Simulation summary

GGA-PBEsol gives quartz (SiO2) (P3221) a unit-cell volume of 115.0 Å³ and a number of formula units Z of 3.
GGA-PBE predicts that Mg2PtZnIn2 (F222) has a volume of the conventional unit cell of 481.9 Å³ and a number of formula units Z of 4.
r²SCAN predicts that AlIrAgCu (P3m1) has a unit cell volume (4 atoms) of 57.56 Å³ and a volume per atom of 14.39 Å³.
GGA-PBEsol predicts that ThGaO (R-3m) has a volume of the conventional unit cell (hexagonal axes) of 351.2 Å³ and a number of atoms in the cell of 18.
r²SCAN+D4 gives Ge2SiP3 (C2/m) a unit cell volume of 511.9 Å³ and a number of atoms in the cell of 24.
PET-MAD-S 1.6 (machine-learned potential) predicts that Zr2As3NS12 (Pm) has a volume of the conventional unit cell (Z = 1) of 453.2 Å³.
r²SCAN predicts that MgBaGe (Pnma) has a unit cell volume (12 atoms) of 340.5 Å³.
PET-OMAD-S (machine-learned potential) gives SnCN2 (R-3m) a unit-cell volume (hexagonal axes) of 193.8 Å³, a number of atoms in the cell of 12 and a volume per atom of 16.15 Å³.
r²SCAN gives NaTiO5As (Cmme) a unit cell volume (Z = 4) of 452.5 Å³.
GGA-PBE predicts that Ge2Sc2Te5 (Cm) has a unit cell volume (Z = 2) of 531.1 Å³.
r²SCAN gives Ga3Zn4B3O13 (P-43n) a volume of the unit cell (Z = 2) of 505.5 Å³.
r²SCAN gives Fr4HgAs2 (C2/m) a cell volume of 703.5 Å³ and a number of atoms in the cell of 14.